{"formula": "Y2Si3", "sg": "Imm2, No. 44", "xc": "r2SCAN-L", "unit-cell volume (Z = 2) [Å³]": 212.9}
{"formula": "carbon disulphide", "sg": "Pbcn, No. 60", "xc": "r2SCAN+D3(BJ)", "volume of the conventional unit cell [Å³]": 316.2, "number of atoms in the cell": 12}
{"formula": "Ca2InTeO6", "sg": "P2_1/c, No. 14", "xc": "r2SCAN meta-GGA", "volume of the conventional unit cell (20 atoms) [Å³]": 259.4}
{"formula": "Hf2Ta4C5", "sg": "C2/m", "xc": "r2SCAN meta-GGA", "cell volume V [Å³]": 274.1, "number of formula units Z": 2}
{"formula": "gallium(III) arsenide", "xc": "DFT (PBEsol)", "unit cell volume [Å³]": 181.5, "number of formula units Z": 4, "volume per atom [Å³]": 22.68}
{"formula": "Li4Cu2AgAl", "sg": "R-3m, No. 166", "xc": "DFT (PBEsol)", "unit-cell volume (hexagonal axes, 24 atoms) [Å³]": 329.3}
{"formula": "La3CuSnSe7", "sg": "P6_3, No. 173", "xc": "r2SCAN meta-GGA", "conventional cell volume (24 atoms) [Å³]": 640.5}
{"formula": "cubic indium(III) nitride", "xc": "r2SCANh", "volume of the conventional unit cell (Z = 4) [Å³]": 123.5, "volume per atom [Å³]": 15.44}
{"formula": "SiC3", "sg": "P-4m2, No. 115", "xc": "PET-MAD-S 1.6 (machine-learned potential)", "conventional cell volume [Å³]": 31.82, "number of atoms in the cell": 4}
{"formula": "Pt4Si3Ge", "sg": "Pm, No. 6", "xc": "SevenNet-0 (machine-learned potential)", "unit cell volume [Å³]": 127.6, "number of formula units Z": 1}
{"formula": "ordered SnSe0.5S1.5", "sg": "P-3m1, No. 164", "xc": "r2SCAN+rVV10", "unit cell volume (12 atoms) [Å³]": 287.2}
{"formula": "CdI2-type silicon disulfide", "xc": "vdW-DF3-opt2", "unit cell volume [Å³]": 54.21, "number of atoms in the cell": 3}